Computed values

Formula  Symmetry  System  Functional  Seebeck coefficient at 900 K (doping 1e+18 per cm³) [μV/K]  Seebeck coefficient at 900 K (doping 1e+19 per cm³) [μV/K]  Seebeck coefficient at 900 K (doping 1e+20 per cm³) [μV/K]  Seebeck coefficient at 900 K (doping 1e+21 per cm³) [μV/K]
BaSe2  C2/c  hole transport  HSE06+SOC  748  554  356  162